Q: What does r²SCAN+rVV10 give for K(111) [Im-3m]/ZnS(0001)A [P63mc] [4H polytype]?
A: The shortest distance across is 3.01 Å and the interface dipole is -2.87 eV.

Q: What does r²SCAN+rVV10 give for Fm-3m Ca(111) on Fm-3m HfO2(111)?
A: The shortest distance across is 2.29 Å and the interface dipole is -0.208 eV.

Q: What does r²SCAN+rVV10 give for Pnnm PtGe2(101) on P3m1 CuScS2(11-20)?
A: The shortest distance across is 2.33 Å and the interface dipole is -0.23 eV.

Task: estimate the r²SCAN+rVV10 result for VRh3(100) [Pm-3m]/GaN(11-20) [P63mc].
Answer: shortest distance across 1.87 Å and interface dipole 0.529 eV

Task: estimate the r²SCAN+rVV10 result for Bi4Ge3O12(100) [I-43d]/Zr3GeO8(001) [I-42m].
Answer: shortest distance across 1.77 Å

Task: estimate the r²SCAN+rVV10 result for TiSi(210) [Pnma]/ZnO(10-10) [P63mc].
Answer: shortest distance across 1.77 Å and interface dipole -0.05 eV

Task: estimate the r²SCAN+rVV10 result for ScAl3(100) [Pm-3m]/SrMg2Sb2(0001) [P-3m1].
Answer: shortest distance across 2.72 Å and interface dipole 0.40 eV

Task: estimate the r²SCAN+rVV10 result for SiTe2(01-11) [P-3m1]/PbSe(100) [Fm-3m], coincidence cell 2.
Answer: shortest distance across 3.49 Å and interface dipole -0.460 eV

Q: What does r²SCAN+rVV10 give for CaF2(111) [Fm-3m]/Ge(111) [Fd-3m]?
A: The shortest distance across is 3.33 Å.

Q: What does r²SCAN+rVV10 give for Ti2InN(0001) [P63/mmc]/TeO2(100) [P41212]?
A: The shortest distance across is 1.92 Å and the interface dipole is 0.74 eV.

Q: What does r²SCAN+rVV10 give for Y2C(0001) [R-3m]/Na2Te(111) [Fm-3m]?
A: The shortest distance across is 3.27 Å and the interface dipole is 2.47 eV.

Task: estimate the r²SCAN+rVV10 result for P63/m Sr3GaN3(0001) on Fd-3m C(111).
Answer: shortest distance across 1.50 Å